PBEsol predicts that cubic CuPF6 (space group Fm-3m) has a shear modulus (VRH average) of 4.54 GPa, an aggregate Young's modulus Y (VRH) of 13.19 GPa, a single-crystal elastic constant C11 of 52.07 GPa, a single-crystal elastic constant C12 of 41.87 GPa and a single-crystal elastic constant C44 of 4.21 GPa.